1. BaZn2Ge2 (I4/mmm): HSE06 unit-cell volume 218.5 Å³, number of formula units Z 2